formula, symmetry, case, functional, result
UPS, P4/nmm, -, "PBEsol, harmonic", "PBEsol first phonon gap edge ratio (upper/lower, 1 if gapless) 1.19; PBEsol zero-point energy 37.8 meV atom⁻¹; vibrational entropy at 298 K (PBEsol) 90.3 J/(mol K); vibrational heat capacity at 298 K from PBEsol harmonic phonon calculations 68.1 J/(mol K)"
B2 ZnRh, -, element: Zn, "PBEsol, harmonic", "PBEsol first phonon gap edge ratio (upper/lower, 1 if gapless) 1; PBEsol zero-point energy 31.8 meV atom⁻¹; vibrational entropy at 298 K (PBEsol) 64.8 J/(mol K); vibrational heat capacity at 298 K from PBEsol harmonic phonon calculations 46.8 J/(mol K); mean vibration frequency ⟨ω⟩ of zinc atoms with the PBEsol functional 190 cm⁻¹; PBEsol rms displacement of Zn along one axis at 298 K 0.076 Å"